{"compound": "Ta2VW5", "space_group": "I4/mmm", "method": "r2SCAN meta-GGA", "remark": "metallic, and in good metals electrons carry most of the heat", "bulk modulus divided by modulus of rigidity": 2.69, "compressional wave velocity [km s⁻¹]": 4.87, "transverse sound velocity [km s⁻¹]": 2.43, "average speed of sound [km s⁻¹]": 2.72, "Debye temperature [K]": 322, "minimum lattice thermal conductivity κ_min [W/m-K]": 0.85}
{"compound": "CoNi3(001)", "space_group": "Pmma", "method": "r2SCAN meta-GGA", "surface energy [J m-2]": 2.3}
{"compound": "2H-TaS2", "system": "+3% biaxial strain parallel to (0001)", "method": "rVV10", "average DOS within approximately ±0.2 eV of the Fermi level [states/eV per atom]": 0.944, "strain energy Es [meV per atom]": 26.21, "half-trace of the in-plane stress tensor (compression negative) [GPa]": 6.691}
{"compound": "K4OsO4", "space_group": "I4/m", "method": "r2SCAN meta-GGA", "heat of formation [eV atom⁻¹]": -1.5}
{"compound": "Hf0.95Zr0.05O2 glass", "method": "r2SCAN+rVV10", "remark": "a learned potential made the glass; this method failed its lab check; its conductivities tend to be low", "harmonic Allen-Feldman heat conductivity at 300 K [W/m-K]": 0.875, "thermal diffusivity at 300 K [mm²/s]": 0.341}
{"compound": "NiAu2CuSn2", "space_group": "Immm", "method": "TPSS", "average DOS within approximately ±0.2 eV of the Fermi level [states/eV per atom]": 0.432}
{"compound": "Sr3CaHf4O12", "space_group": "Pm", "system": "electrons", "method": "HSE06 with spin–orbit coupling", "S at carrier concentration 1e+18 cm⁻³ and T = 600 K [uV/K]": -584, "S at carrier concentration 1e+19 cm⁻³ and T = 600 K [uV/K]": -388, "S at carrier concentration 1e+20 cm⁻³ and T = 600 K [uV/K]": -210, "S at carrier concentration 1e+21 cm⁻³ and T = 600 K [uV/K]": -91}
{"compound": "C12H16MoO7P", "space_group": "P-1", "method": "r2SCAN+rVV10", "average atomic basin volume of molybdenum from Bader analysis [Å3]": 14.0, "average atomic basin volume of hydrogen from Bader analysis [Å3]": 6.2, "average atomic basin volume of carbon from Bader analysis [Å3]": 9.2, "average atomic basin volume of phosphorus from Bader analysis [Å3]": 7.3, "average atomic basin volume of oxygen from Bader analysis [Å3]": 15.8}
{"compound": "Cu2Au6Ge", "space_group": "C2/m", "method": "r2SCAN meta-GGA", "heat of formation [eV atom⁻¹]": 0.0}
{"compound": "Sc4Ru2PdZn", "space_group": "R-3m", "method": "r2SCAN meta-GGA", "plasma frequency ωp [eV]": 4.39, "Fermi velocity vF (rms) [×10⁵ m/s]": 4.75, "interconnect figure of merit ρλ [×10⁻¹⁶ Ω m²]": 12.9, "minimum plasma frequency [eV]": 4.38, "plasma frequency along the direction where it is highest [eV]": 4.42, "product of resistivity and electron mean free path along the most favourable axis [×10⁻¹⁶ Ω m²]": 12.7}
{"compound": "monoclinic HfO2", "system": "(Sc_Hf + Al_Hf) complex", "method": "PBE0", "binding energy for (Al_Hf–Sc_Hf) (q = -2) formed from Al_Hf (q = -1) + Sc_Hf (q = -1) (positive if bound) [eV]": -0.10}
{"compound": "CdBe2Se3", "space_group": "Fdd2", "method": "r2SCAN meta-GGA", "electron polaron coupling constant α": 0.517, "polaronic binding energy of a conduction electron [meV]": 21, "polaron mass for electrons [m₀]": 0.25, "hole Fröhlich coupling constant": 0.910, "binding energy of the hole polaron [meV]": 37, "effective longitudinal optical phonon frequency [meV]": 40}
{"compound": "AgMn4Se8", "space_group": "F-43m", "system": "temperature: 300, mass of: Ag, mass: 24.0", "method": "Boltzmann equation in r2SCAN, with Ag's mass set to 24", "r²SCAN BTE mode-averaged phonon linewidth normalized by frequency at 300 K with mass substitution on one element [%]": 1.36, "off-diagonal share of the phonon thermal conductivity at 300 K from r2SCAN Boltzmann transport with one atomic species assigned a different mass [%]": 3.95, "4-phonon to total scattering rate ratio τ_4ph⁻¹/τ_tot⁻¹ for heat-carrying modes with one element's mass rescaled (phonon BTE, r2SCAN, 300 K) [%]": 7.0, "phonon MFP at 50% κL accumulation at 300 K from the r2SCAN BTE with the atomic mass of one element modified [nm]": 42.4}
{"compound": "Ba3V2Se3S4", "space_group": "P63", "method": "r2SCAN+rVV10", "spontaneous magnetization [T]": 0.072}
{"compound": "Ag3ZrBr7", "space_group": "Cm", "method": "r2SCAN+rVV10", "mean Bader effective charge QB of Ag [e]": 0.51, "mean Bader effective charge QB of Zr [e]": 2.24, "mean Bader effective charge QB of Br [e]": -0.54}
{"compound": "AuMnSb", "space_group": "P4/nmm", "method": "DFT (PBEsol)", "remark": "not the ground state", "lowest optical-branch frequency at the BZ center (negative for an imaginary mode) [cm⁻¹]": -63.28}